Compound, Symmetry, Case, Method, Remark, Result, expt.
Ga5N2PAs2, R3m, "(11-20) surface, 5.5 Å film", HSE06 hybrid DFT, doubtful: the cell's symmetry or starting geometry may have kept it from a lower structure, calculated min. direct gap 1.256 eV, -
BeMgGeTe4, I-4, -, WC, -, calculated min. direct gap 1.046 eV, -
Ba2SrS3, "P-3m1, No. 164", "(10-10) surface, 7.6 Å film", AM05, -, calculated min. direct gap 2.551 eV, -
InN, -, +3% uniaxial strain along [1-100], HSE06 hybrid DFT, -, calculated min. direct gap 0.590 eV, "unstrained InN (wurtzite, P63mc): band gap = 0.69 eV (298 K)"
θ-Al2O3, "C2/m, No. 12", -, HSE06@PBE, -, calculated min. direct gap 6.893 eV, "Al2O3 (α, R-3c): band gap = 8.8 eV (direct)"
Hg3Se2Cl2, "I2_13, No. 199", -, HSE06 hybrid DFT, -, calculated min. direct gap 2.898 eV, band gap = 3.2 eV
Cu2ZnSiS2Se2, Fmm2, -, HSE06 hybrid DFT, -, calculated min. direct gap 1.967 eV, -
CuBC4N4, "P-43m, No. 215", +2% biaxial strain in the (110) plane, HSE06 hybrid DFT, -, calculated min. direct gap 4.870 eV; elastic strain energy 2.020 meV/atom; mean in-plane stress σ∥ (positive = tensile) 1.123 GPa, -